Compound, Space group, Functional, R(450 nm) [%], R(550 nm) [%], R(633 nm) [%], R(650 nm) [%]
ScNi4Zn8, I4/mmm, r2SCAN, 56, 55, 52, 52